Simulation summary

crystal  space group  functional  RPA exfoliation energy [meV Å⁻²]
Na₂H₄TeO₆  C2/m  the RPA on parting layers (on PBEsol's orbitals, with r2SCAN+rVV10's spacing and relaxation)  37.6